Computed values

VO(SO4)·3H2O (P21/c) was studied in HSE06, where its theoretical band gap equals 4.54 eV.

pyrite-type GeN2 (Pa-3) was studied in GW (G₀W₀@HSE06), where its theoretical band gap equals 4.18 eV.

Within GW (G₀W₀@r2SCAN), Cd3ZnS4 (P-43m) (start: r²SCAN) is found to have a theoretical band gap of 2.65 eV.

Within HSE06+D3, In4Ga2Se5S (P3m1) (at 4 GPa) is found to have a theoretical band gap of 1.34 eV.

Within G₀W₀@r2SCAN, plus r2SCAN's shift by spin-orbit coupling, CaNb2O6 (Pbcn) (r²SCAN-relaxed geometry) is found to have a theoretical band gap of 5.79 eV.

Within HSE06, Sn2HgZn2Te5 (R3m) is found to have a theoretical band gap of 0.29 eV.

Within HSE06, CaPbCdO2ICl (Cm) is found to have a theoretical band gap of 3.94 eV.

Ti4FeRu5 (P4/mmm) was studied in r2SCAN, where its theoretical band gap equals 0.00 eV.